| compound | symmetry | theory | remark | result |
|---|---|---|---|---|
| Ga₂Ni₂Sr | I4/mmm, no. 139 | DFT-r2SCAN | - | cell volume V (10 atoms) 181.7 Å³ |
| HfS₂Se₂Sn | C2/m, no. 12 | r²SCAN+rVV10 | - | volume of the unit cell 296.0 Å³; number of formula units Z 2 |
| ordered In₀.₅Ga₁.₅Al₂NP₃ | Cm, no. 8 | GFN1-xTB (tight binding) | - | volume of the unit cell (32 atoms) 650.0 Å³ |
| ordered PbS₀.₄Se₀.₂Te₀.₄ | I4mm, no. 107 | PET-OMAD-S (machine-learned potential) | - | volume of the unit cell (20 atoms) 594.1 Å³; volume per atom 29.70 Å³ |
| Hf5Pd | P4/mmm | DFT-PBEsol | - | volume of the unit cell 121.2 Å³; number of atoms in the cell 6; volume per atom 20.21 Å³ |
| chromium diphosphide | C2/m, no. 12 | DFT-r2SCAN | - | volume of the conventional unit cell 150.2 Å³; number of formula units Z 4; volume per atom 12.52 Å³ |
| S₂Se₄Ti₃ | P3̄m1, no. 164 | HSE06+D3(BJ) | - | cell volume 174.6 Å³; number of formula units Z 1 |
| BLiO₆Si₂ | P1, no. 1 | DFT-r2SCAN | - | unit cell volume 211.6 Å³; number of atoms in the cell 20 |
| KPb₂RbSb₂ | Cm, no. 8 | PET-MAD-S 1.6+D3(BJ) (machine-learned potential) | - | cell volume V 458.5 Å³; number of formula units Z 2; volume per atom 38.21 Å³ |
| C₂₄H₂₂N₂O₄ | P1̄, no. 2 | rVV10 | doubtful: two programs disagree under rVV10 | unit cell volume (52 atoms) 467.9 Å³; volume per atom 8.997 Å³ |
| scandium(III) sulfide | P2₁/m, no. 11 | DFT-r2SCAN | - | volume of the unit cell 218.2 Å³; number of formula units Z 2 |
| NbB2 | R-3m | DFT-PBEsol | - | conventional cell volume (hexagonal axes, 18 atoms) 174.9 Å³ |
| FeMg₃O₈Si₂ | Pmc2₁, no. 26 | DFT-r2SCAN | - | volume of the unit cell (28 atoms) 292.4 Å³ |
| HfPt₂Sr | P4/mmm, no. 123 | DFT-r2SCAN | - | cell volume V (4 atoms) 85.59 Å³; volume per atom 21.40 Å³ |
| delafossite CoCuO₂ | R3̄m, no. 166 | r²SCAN+U | - | volume of the unit cell (hexagonal axes, 12 atoms) 118.1 Å³ |
| AsCoZr | F4̄3m, no. 216 | PET-OMAD-S (machine-learned potential) | - | unit-cell volume (12 atoms) 193.2 Å³ |
| tetragonal pentatantalum trisilicide | - | DFT-r2SCAN | - | unit cell volume (Z = 4) 504.3 Å³; volume per atom 15.76 Å³ |
| As₃SiTa₄ | Pmm2, no. 25 | r²SCAN+rVV10 | - | volume of the unit cell (Z = 1) 136.6 Å³ |
| ordered Hf₀.₅Zr₀.₅O₂ | Cmmm, no. 65 | DFT-PBE | - | unit cell volume 154.7 Å³; number of atoms in the cell 12 |
| CdF₆Si | R3̄, no. 148 | PET-MAD-S 1.6 (machine-learned potential) | - | unit cell volume (hexagonal axes, 24 atoms) 295.1 Å³ |
| AlGaN₂ | P3m1, no. 156 | SevenNet-l3i5+D3(BJ) (machine-learned potential) | - | volume of the conventional unit cell 131.3 Å³; number of formula units Z 3 |
| C₆Si₅Sn | P3m1, no. 156 | DFT-r2SCAN | - | cell volume V 134.8 Å³; number of atoms in the cell 12 |
| AuInLaPdSn | P4/nmm, no. 129 | DFT-PBE | - | unit cell volume (10 atoms) 239.9 Å³ |
| Ti2WMoSi4 | Pmm2 | DFT-r2SCAN | - | cell volume V (8 atoms) 117.0 Å³ |
| Ga₂LaNi | Cmmm, no. 65 | DFT-r2SCAN | - | cell volume V 315.8 Å³; number of atoms in the cell 16; volume per atom 19.74 Å³ |
| Hf₂PdPt₃ | P4mm, no. 99 | DFT-r2SCAN | - | cell volume 102.5 Å³; number of atoms in the cell 6 |
| ordered TlMg₆Zn₆Te₆.₅Se₆.₅ | R3, no. 146 | HSEsol | - | unit cell volume (hexagonal axes) 4326 Å³; number of atoms in the cell 156 |
| BaLu₂O₄ | Fd3̄m, no. 227 | r²SCANh | - | unit cell volume (56 atoms) 935.8 Å³; volume per atom 16.71 Å³ |
| IrSnTb | P6̄2m, no. 189 | DFT-r2SCAN | - | unit-cell volume 190.2 Å³; number of atoms in the cell 9 |
| Mn₅Ni | Amm2, no. 38 | DFT-PBEsol | - | conventional cell volume (Z = 2) 124.4 Å³ |
| hexagonal NiSe | P63/mmc | DFT-PBEsol | - | unit cell volume (4 atoms) 58.98 Å³; volume per atom 14.74 Å³ |
| AgAl | P3̄m1, no. 164 | PET-OMAD-S (machine-learned potential) | - | cell volume (4 atoms) 65.07 Å³ |